Within DFT (r2SCAN), Cd3Zn2STe4 (Cm) is found to have a cell volume per atom of 30 Å³/atom.

A Va_{Fe} (q = 0) center in tetragonal MgFeRh₄Al₂ (P4/mmm, No. 123) (32-atom supercell, elemental reference states) was studied in DFT (r2SCAN), where its formation enthalpy equals 2.4 eV.

Within PBEsol+DMFT, delta′-Ti2N (I41/amd) is found to have a largest local d moment surviving at long times in the paramagnet of 0.084 μ_B, a largest instantaneous d-shell magnetic moment of 1.557 μ_B and a quasiparticle mass renormalization of 1.197.

tetragonal Mn₁₄CrCo (P4/mmm, No. 123) (external pressure of 8 GPa) was studied in DFT (r2SCAN), where its average DOS within approximately ±0.4 eV of the Fermi level equals 1.289 states/eV per atom.

Within r2SCAN+U, monoclinic Ni₂P₃O₁₀ (P2₁/m, No. 11) is found to have an electron effective mass along [010] of 2.8 mₑ and an effective electron mass at 3° to the a direction of 19 mₑ.

Within DFT (r2SCAN), RbCuF3 (I4/mcm) is found to have a m*_DOS (electrons) of 6.0 mₑ, an electron effective density of states (Nc) at room temperature of 3.7e+20 cm⁻³, a ΔE to next CB (same spin) of 0.04 eV, an effective hole mass of 5.7 mₑ, a m_dh* of 12 mₑ and a N_v at room temperature of 1e+21 cm⁻³.

Within r2SCAN with HSE06 band edges, an O_{As} center in chalcopyrite BeSnAs₂ (I4̄2d, No. 122) is found to have a number of unpaired electrons (q = +1) of 0.00, a number of unpaired electrons (q = 0) of 1, a number of unpaired electrons (q = -1) of 0.00 and a number of unpaired electrons (q = -2) of 1.

Within r2SCAN and r2SCAN+rVV10, monoclinic BaAsSe₂ (C2, No. 5) is found to have an ε(0) of 14.